{"compound": "ZrB₂(0001)/Cu₂CdSiTe₄(103)", "method": "r2SCAN+rVV10", "remark": "this method failed a lab check: work of separation", "ideal work of separation (W_sep) [J m-2]": 2.78}
{"compound": "Bi₂PbS₄", "space_group": "R3̄m", "system": "ultrathin sheet, 2L", "method": "vdW-DF-cx", "valence band maximum below the vacuum level [eV]": 6.21}
{"compound": "CsPbCrF6", "space_group": "Imma", "method": "HSE06 hybrid DFT", "maximum absolute local magnetic moment on Cr (atomic-sphere integration) [Bohr magnetons]": 2.42}
{"compound": "La12Co6Au", "space_group": "Im-3", "method": "r2SCAN meta-GGA", "magnetic moment per atom [μ_B/atom]": 0.04}
{"compound": "Pd₃WTa₄Se", "space_group": "P4/nmm", "method": "Meep, on r2SCAN", "wire grid polarizer contrast ratio at 248 nm [dB]": 34.7, "wire-grid polarizer transmittance at 248 nm [%]": 46}
{"compound": "KZn₂BO₃Cl₂", "space_group": "R32", "system": "vacancy on the boron sublattice", "method": "r2SCAN with HSE06 band edges", "0–0 transition energy for hole capture starting from charge state -2 [eV]": 2.93, "reorganisation energy λ for hole capture by a centre of charge -2 [eV]": 1.70, "mean phonon energy Eph for capture of a hole by the -2 charge state [meV]": 19, "HR factor S, lower limit (h⁺ capture, charge state -2)": 88.4, "classical barrier height Eb for nonradiative h⁺ capture at q = -2 [eV]": 0.22, "photoluminescence peak energy for radiative recombination of a valence-band hole with the defect in charge state -2 [eV]": 1.23}
{"compound": "Y3Ni8Al", "space_group": "R3m", "method": "r2SCAN meta-GGA", "Drude plasma energy ħΩ_p [eV]": 2.46, "RMS Fermi velocity [×10⁵ m/s]": 2.13, "ρ·λ [×10⁻¹⁶ Ω m²]": 18.4, "minimum plasma energy ħω_p [eV]": 2.11, "maximum plasma energy ħω_p [eV]": 2.61, "ρ0λ along the best axis [×10⁻¹⁶ Ω m²]": 16.7}
{"compound": "V₄Nb₂O₉", "space_group": "P3̄c1", "method": "r2SCAN meta-GGA", "magnetic moment per atom [μ_B/atom]": 0.00}